Computed values

InZr2C MAX phase (P6_3/mmc)
functional: HSE06 + SOC
intrinsic σ/τ along the a axis at 300 K: 440 ×10¹⁸ per Ω m s
intrinsic σ/τ along the a axis at 600 K: 440 ×10¹⁸ per Ω m s
intrinsic σ/τ along the a axis at 900 K: 440 ×10¹⁸ per Ω m s
intrinsic σ/τ along c at 300 K: 71 ×10¹⁸ per Ω m s
intrinsic σ/τ along c at 600 K: 72 ×10¹⁸ per Ω m s
intrinsic σ/τ along c at 900 K: 73 ×10¹⁸ per Ω m s

NbReSi (P-62m)
functional: r²SCAN
elastic stiffness constant C11: 447 GPa
elastic stiffness constant C12: 179 GPa
elastic stiffness constant C13: 196 GPa
elastic stiffness constant C33: 339 GPa
elastic stiffness constant C44: 164 GPa

monoclinic Tl3HSe2O8 (Cm)
functional: r²SCAN
average Tl Bader charge: 0.86 e
average H Bader charge: 0.64 e
average Se Bader charge: 2.91 e
average O Bader charge: -1.13 e

K2TlNpBr6 (P21/c)
functional: r2SCAN+U
magnetic moment at the Np site: 3.77 μB